Computed values

HSE06 predicts that Cr1 Pa1 S4 Tl2 [P2/m] has a calculated band gap of 0.0 eV.
HISS gives Co2 Nb1 [P63/mmc] a calculated band gap of 0.0 eV. In experiments on Co2 Nb1 (MgCu2 type, Fd-3m), the band gap is 0 eV (a metal, no gap).
HSE06 predicts that Cs3TlPb2(CO3)2AtF3 [P-6m2] has a calculated band gap of 3.1 eV.
DD-r2SCANH predicts that Mg2 O8 P2 Sr1 [R-3] has a calculated band gap of 9.7 eV.
HSE06 gives Li1 Mn1 Na1 Se2 [P3m1] a calculated band gap of 3.1 eV.
HSE06 predicts that Ag1 F6 Rb1 Tc1 [P-31c] has a calculated band gap of 4.2 eV.
HSE06 gives Cu3 Mg1 Zn2(10-10) [P63/mmc] (d_slab = 7.2 Å) a calculated band gap of 0.0 eV.
PBEsol predicts that TiPtCuAu [I-4m2] has a calculated band gap of 0.0 eV.